DFT results

Formula & Symmetry & Functional & Interlayer sliding barrier [meV/Å²] & Interlayer slip barrier (harder-to-shear interface if there are two) [meV/Å²] \\
\hline
rhombohedral LiSb2Te4 & R-3m & r2SCAN+D4 & 1.42 & 1.42 \\
trigonal Sr2Bi2Se5 & P-3m1 & r2SCAN+rVV10 & 2.85 & 2.85 \\